Computed values

BeSr2Ge2O7 (No. 113) was studied in r2SCAN meta-GGA, where its hole effective mass m_h* in the (001) plane equals 4.2 m_e and its hole eff. mass (c direction) equals 16 m_e.
Within r2SCAN+rVV10, Tm2PrRb3Te6 (No. 12) is found to have an a-axis hole effective mass of 0.38 m_e, a hole effective mass along [010] of 0.39 m_e and an effective hole mass along the ab-plane normal of 2.6 m_e.
Ac2O2Se (No. 164) was studied in r2SCAN meta-GGA, where its hole effective mass m_h* in the (001) plane equals 1.1 m_e and its hole eff. mass (c direction) equals 3.5 m_e.
Sr3Tl2Br8 (No. 12) was studied in r2SCAN+rVV10, where its hole effective mass at 4° from the a axis equals 1.3 m_e, its m* of holes at 4° from the normal to (001) equals 5.7 m_e and its hole effective mass along [010] equals 6.6 m_e.
Within r2SCAN+U, MnP4O12 (P21) is found to have a hole effective mass along [010] of 14 m_e and a hole effective mass at 3° from the a axis of 38 m_e.
Within r2SCAN+U, MnFe3P4O16 (No. 31) is found to have an a-axis hole effective mass of 4.1 m_e, a hole eff. mass (c direction) of 8.2 m_e and a hole effective mass along [010] of 8.7 m_e.
NpCl4F (No. 87) was studied in r2SCAN+rVV10, where its hole effective mass m_h* in the (001) plane equals 24 m_e.
NbNaF5 (No. 15) was studied in r2SCAN meta-GGA, where its hole eff. mass (c direction) equals 6.0 m_e.
TiGa2O5 (No. 4) was studied in r2SCAN meta-GGA, where its hole effective mass along [010] equals 1.6 m_e, its hole effective mass at 13° from [101] equals 2.4 m_e and its hole effective mass at 8° from [10−1] equals 4.3 m_e.
Within r2SCAN meta-GGA, LiGd4CuO8 (Cmmm) is found to have an a-axis hole effective mass of 0.90 m_e and a hole eff. mass (c direction) of 0.90 m_e.
Within r2SCAN+U+rVV10, MnBaBr6 (No. 15) is found to have a hole effective mass along [010] of 1.4 m_e and an a-axis hole effective mass of 1.8 m_e.
Within r2SCAN+rVV10, ordered Hg0.5Cd0.5At2 (No. 115) is found to have a hole effective mass m_h* in the (001) plane of 0.87 m_e and a hole eff. mass (c direction) of 1.3 m_e.